First-principles data

crystal & space group & method & other spins edge below the valence band top [eV] & other spins edge above the conduction band bottom [eV] \\
\hline
triclinic C$_{2}$H$_{7}$O$_{8}$P$_{2}$Yb & P$\bar{1}$ & r2SCAN+rVV10 & 0.01 & 4.88 \\